We ran DFT (PBEsol) on Sr2VO3 (C2/m) and found that its volume of the conventional unit cell is 163.6 Å³, its number of atoms in the cell is 12 and its volume per atom is 13.64 Å³.